- Rb2OsNbO6 [P-6m2]: r2SCAN meta-GGA unit cell volume (Z = 2) 287.8 Å³
- Ba2CaF6 [I4/mmm]: DFT (PBEsol) cell volume (Z = 2) 300.5 Å³, volume per atom 16.69 Å³